compound  symmetry  theory  result
Co2GaSc3  P4/mmm  r²SCAN  shear modulus 65.4 GPa; Young's modulus 160 GPa; Poisson ratio 0.22; density 5.35 g/cm³; hydrostatic bulk modulus 95.1 GPa; universal anisotropy index 0.11
Ca2GaIr2Mg3  Cm  r²SCAN  shear modulus 28.0 GPa; Young's modulus 71.9 GPa; Poisson ratio 0.28; density 5.91 g/cm³; hydrostatic bulk modulus 53.7 GPa; universal anisotropy index 0.70
B4PuRu  Cmmm  r²SCAN  shear modulus 194 GPa; Young's modulus 454 GPa; Poisson ratio 0.17; density 10.5 g/cm³; hydrostatic bulk modulus 230 GPa; universal anisotropy index 0.09
stannite copper cadmium germanium sulfide  -  r²SCAN+rVV10  shear modulus 29 GPa; Young's modulus 78 GPa